First-principles data

DFT (r2SCAN) run on Sr₂As₂O₇ (C2/m, monoclinic) finished: density-of-states mass of conduction electrons = 0.51 m_e, electron effective density of states (Nc) at room temperature = 9.2e+18 per cm³, energy separation to the next conduction band = 2.54 eV, effective mass (holes) = 3.8 m_e, valence band DOS mass = 4.4 m_e, valence band effective density of states Nv at room temperature = 2.3e+20 per cm³
BEEF-vdW run on Pt₆Rh₂CoSc₃ (C2/m, monoclinic), (001) plane strained biaxially by -2.4% finished: near-Fermi-level density of states (DOS, window half-width ≈ 0.4 eV) = 0.822 states/eV per atom, spin polarization ratio near the Fermi energy = -16.39 %, highest spin moment of any atom = 1.574 Bohr magnetons